Simulation summary

- MoCo5RhGa [Pmmm]: SevenNet-l3i5 (machine-learned potential) unit cell volume 97.21 Å³, number of atoms in the cell 8, volume per atom 12.15 Å³
- Cd2OTe [I-42d]: r²SCAN+D3(BJ) unit cell volume 375.0 Å³, number of formula units Z 4
- LuTaO4 [P2/c]: MACE-MPA-0 (machine-learned potential) (remark: doubtful: this method may have relaxed the cell to another structure than the given one) cell volume (12 atoms) 151.5 Å³
- NbTi₄N₅ [I4/mmm]: SevenNet-0 (machine-learned potential) conventional cell volume (Z = 2) 198.8 Å³
- CsAlS₂ [C2/c]: r²SCAN unit-cell volume (Z = 16) 1812 Å³
- BaZn₂PtAu [I4mm]: MACE-MPA-0 (machine-learned potential) cell volume 226.1 Å³, number of formula units Z 2
- C₁₂H₈Cl₂N₂O₂Os [Pc]: r²SCAN+rVV10 cell volume V 653.9 Å³, number of atoms in the cell 54, volume per atom 12.11 Å³
- Ti2Sb3S4 [P-1]: r²SCAN+D3 unit cell volume (36 atoms) 852.5 Å³, volume per atom 23.68 Å³
- FeCo4Ni3 [P-4m2]: GGA-PBE cell volume V (Z = 1) 87.83 Å³, volume per atom 10.98 Å³
- KNi₂P₂ [Cmcm]: r²SCAN unit cell volume (20 atoms) 378.2 Å³
- ScBN2 [P-6m2]: rVV10 cell volume 45.45 Å³, number of formula units Z 1
- LaPd2Zn2 [I4/mmm]: r²SCAN volume of the unit cell (Z = 2) 194.4 Å³
- Cs2Rb2TeSe [Aem2]: r²SCAN unit-cell volume (48 atoms) 2459 Å³
- Nd₂AlGe₆ [C2/m]: r²SCAN cell volume (36 atoms) 763.2 Å³, volume per atom 21.20 Å³
- YRuSi₂ [P2₁/m]: r²SCAN conventional cell volume 141.1 Å³, number of atoms in the cell 8, volume per atom 17.64 Å³
- Sr₂CaPbTe₄ [P2/m]: r²SCAN volume of the conventional unit cell 286.6 Å³, number of atoms in the cell 8, volume per atom 35.82 Å³